Calculated properties

1. PtTaNbTe6 (Cm): r2SCAN+rVV10 atomic volume 27.4 Å³/atom
2. Te6O11Cl2 (Cmcm): r2SCAN + spin-orbit coupling SOC-induced valence-band spin splitting 0.00 meV, spin-splitting parameter α of the valence band 0.00 eV Å, conduction band spin-splitting energy 0.00 meV, spin-splitting coefficient αCB 0.00 eV Å
3. MnAl4 (Im-3m): r2SCAN meta-GGA G 60 GPa, Young's modulus E 144 GPa
4. V2TiMoS8 (Pmm2): vdW-DF2 electronic density of states near the Fermi level (within about 0.4 eV) 0.537 states/eV per atom, spin polarisation near the Fermi level 20.30 %, largest local magnetic moment (spin contribution) 0.849 μB